hexagonal Lu1 O19 Ta7 (P-6c2, no. 188) was studied in r2SCAN shifted to the HSE06 gap, where its direct absorption edge (α = 1 μm⁻¹) equals 4.95 eV, its calculated absorption onset energy minus bandgap equals 0.10 eV, its direct absorption edge (α = 10 μm⁻¹) equals 5.28 eV, its direct optical absorption coefficient α at λ = 589 nm equals 0.00 per μm and its photovoltaic efficiency limit of a 0.5 μm film from direct optical transitions equals 0.0 %.
TaV2Ga2 (P4/mbm) was studied in r2SCAN, where its unscreened Drude plasma frequency ħω_p equals 2.99 eV, its lowest plasmon energy ħω_pl equals 19.22 eV, its solar absorptance at zero transmittance equals 45 %, its daylight transmittance of a 10 nm film equals 22 % and its mean interband ε″ (800–2500 nm) equals 34.
Within r2SCAN+rVV10, rhombohedral CsICl₂ (cesium dichloroiodide) (R-3m, no. 166) is found to have a conduction-band density-of-states effective mass of 2.9 m₀, an effective density of states at the conduction band edge at 300 K of 1.2e+20 cm⁻³, a spacing of the two lowest CBs of 3.50 eV, an effective hole mass of 1.5 m₀, a hole DOS mass mdh of 3.9 m₀ and a VB effective density of states at 300 K of 1.9e+20 cm⁻³.
Within r2SCAN+rVV10, YPSe3S (P-1) is found to have a vibrational free energy at 50 K of 36 meV/atom, a vibrational free energy at 100 K of 31 meV/atom, a vibrational free energy at 200 K of 11 meV/atom, a vibrational free energy at 298 K of -20 meV/atom, a vibrational free energy at 600 K of -155 meV/atom and a vibrational free energy at 1000 K of -392 meV/atom.